Calculations on RhSr₄ [Cmce, #64] with r2SCAN+rVV10 yield a unit-cell volume (20 atoms) of 877.2 Å³.